Calculated properties

Within LDA, NbMo (Imm2) is found to have a unit-cell volume (Z = 8) of 257.2 Å³. K2NaAuO (P4/mmm) was studied in LDA, where its unit-cell volume equals 115.8 Å³ and its number of formula units Z equals 1. Within r²SCAN, YB8 (R-3m) is found to have a unit-cell volume (hexagonal axes) of 219.8 Å³, a number of formula units Z of 3 and a volume per atom of 8.140 Å³. Al2AsSb (R3m) was studied in PET-OMat-S+D3(BJ) (machine-learned potential), where its unit-cell volume (hexagonal axes) equals 310.5 Å³, its number of formula units Z equals 3 and its volume per atom equals 25.87 Å³. Within HSE06, Hg2OF2 (C2/m) is found to have a unit-cell volume of 329.0 Å³ and a number of formula units Z of 4. Within PBEsol, In3AlP4 (Amm2) is found to have a unit-cell volume of 384.9 Å³, a number of formula units Z of 2 and a volume per atom of 24.06 Å³. Within PBEsol, Mg2AgAu3Hg10 (Cm) is found to have a unit-cell volume of 688.3 Å³, a number of formula units Z of 2 and a volume per atom of 21.51 Å³. Within r2SCAN+U, FeSbO4 (Cmmm) is found to have a unit-cell volume (12 atoms) of 133.4 Å³. Within r²SCAN, La2Mn2Si2N (C2/m) is found to have a unit-cell volume of 262.8 Å³ and a number of formula units Z of 2. Within r²SCAN, SrAu2Sn2 (P4/nmm) is found to have a unit-cell volume of 251.9 Å³ and a number of formula units Z of 2. Within PBE0, zabuyelite (Li2CO3) (C2/c) is found to have a unit-cell volume of 234.5 Å³ and a number of atoms in the cell of 24. Within r²SCAN, ThIrGe2 (Immm) is found to have a unit-cell volume (Z = 8) of 640.6 Å³ and a volume per atom of 20.02 Å³. C49-TiSi2 was studied in PET-OMat-S (machine-learned potential), where its unit-cell volume equals 172.6 Å³, its number of atoms in the cell equals 12 and its volume per atom equals 14.39 Å³. Within r²SCAN, MgSn2O3 (Pnma) is found to have a unit-cell volume of 375.8 Å³, a number of formula units Z of 4 and a volume per atom of 15.66 Å³. V6NiSb (Pm-3) was studied in r²SCAN, where its unit-cell volume equals 110.3 Å³ and its number of formula units Z equals 1. BeAg2SiSe4 (I-4) was studied in r²SCAN, where its unit-cell volume equals 357.3 Å³ and its number of atoms in the cell equals 16. PbCl4 (I-42m) was studied in PBEsol+D3(BJ), where its unit-cell volume equals 278.8 Å³ and its number of atoms in the cell equals 10. Si2S3O (C2) was studied in PBEsol, where its unit-cell volume equals 242.0 Å³, its number of atoms in the cell equals 12 and its volume per atom equals 20.16 Å³. Within r²SCAN, Ca2AgZn3 (Cm) is found to have a unit-cell volume (Z = 2) of 254.3 Å³. BiRh2IrO6 (Cmmm) was studied in r²SCAN, where its unit-cell volume (Z = 2) equals 237.0 Å³. Within r²SCAN, Y3Ni4Ga4 (Immm) is found to have a unit-cell volume (Z = 2) of 385.2 Å³. InBr (Cmcm) was studied in TM, where its unit-cell volume (Z = 4) equals 243.6 Å³. LiMg3Ge (P4/nmm) was studied in r²SCAN, where its unit-cell volume (Z = 2) equals 217.3 Å³ and its volume per atom equals 21.73 Å³. Within r²SCAN, ScInAl2O6 (P-3m1) is found to have a unit-cell volume (Z = 1) of 106.1 Å³. Within r²SCAN, Au2AlSn (R-3m) is found to have a unit-cell volume (hexagonal axes, Z = 3) of 235.1 Å³. Cu2InGaSe4 (I-4) was studied in PBE, where its unit-cell volume equals 385.1 Å³, its number of formula units Z equals 2 and its volume per atom equals 24.07 Å³. Within r²SCAN, ErPdIn (P-62m) is found to have a unit-cell volume of 190.5 Å³, a number of atoms in the cell of 9 and a volume per atom of 21.17 Å³. RbNaPb2I6 (R3) was studied in r2SCAN+rVV10, where its unit-cell volume (hexagonal axes, 30 atoms) equals 1322 Å³. Within r²SCAN, CaAg2Ga3 (P6/mmm) is found to have a unit-cell volume (6 atoms) of 114.9 Å³. Lu2Zr3O9 (P1) was studied in r²SCAN, where its unit-cell volume (Z = 1) equals 171.8 Å³ and its volume per atom equals 12.27 Å³. Ca7VMo8O32 (P1) was studied in r2SCANh, where its unit-cell volume (48 atoms) equals 611.0 Å³. Within PET-OMat-S (machine-learned potential), K2Bi3Pb (R-3m) is found to have a unit-cell volume (hexagonal axes) of 664.5 Å³, a number of atoms in the cell of 18 and a volume per atom of 36.91 Å³.